Simulation summary

formula	space group	functional	result
YNiCu3	Cmcm	r²SCAN	Y 4d partial density of states at the Fermi level per eV per Y atom 0.81; Ni 3d partial density of states at the Fermi level per eV per Ni atom 0.73; Cu 3d partial density of states at the Fermi level per eV per Cu atom 0.13
Ni8Ge2As	C2/m	r²SCAN	Ni 3d partial density of states at the Fermi level per eV per Ni atom 0.61; Ge 4s partial density of states at the Fermi level per eV per Ge atom 0.051; Ge 4p partial density of states at the Fermi level per eV per Ge atom 0.28; As 4s partial density of states at the Fermi level per eV per As atom 0.051; As 4p partial density of states at the Fermi level per eV per As atom 0.30
ordered Hf0.25Zr0.75Sb	P3m1	r²SCAN	Hf 5d partial density of states at the Fermi level per eV per Hf atom 0.62; Zr 4d partial density of states at the Fermi level per eV per Zr atom 0.76; Sb 5s partial density of states at the Fermi level per eV per Sb atom 0.003; Sb 5p partial density of states at the Fermi level per eV per Sb atom 0.042
ordered Ba0.5Ca0.5Ag2	P6/mmm	r²SCAN	Ba 5d partial density of states at the Fermi level per eV per Ba atom 0.49; Ca 3d partial density of states at the Fermi level per eV per Ca atom 0.27; Ag 4d partial density of states at the Fermi level per eV per Ag atom 0.020